Task: estimate the r²SCAN+rVV10 result for CaMg2SbAs (No. 156) (at 600 K).
Answer: frequency below which phonons contribute 50% of κ_L in 100 nm grains 65 cm^-1 and frequency below which phonons contribute 90% of κ_L in 100 nm grains 130 cm^-1

Task: estimate the r²SCAN+U result for double perovskite Ba2CoMoO6 (at 600 K).
Answer: frequency below which phonons contribute 50% of κ_L in 100 nm grains 83 cm^-1 and frequency below which phonons contribute 90% of κ_L in 100 nm grains 362 cm^-1

Task: estimate the r2SCAN meta-GGA result for MgO (P63/mmc) (at 600 K).
Answer: frequency below which phonons contribute 50% of κ_L in 100 nm grains 258 cm^-1 and frequency below which phonons contribute 90% of κ_L in 100 nm grains 418 cm^-1

Q: What does r²SCAN+rVV10 give for ordered Mg0.5Zn0.5Se (No. 160) (at 300 K)?
A: The frequency below which phonons contribute 50% of κ_L in 100 nm grains is 64 cm^-1 and the frequency below which phonons contribute 90% of κ_L in 100 nm grains is 116 cm^-1.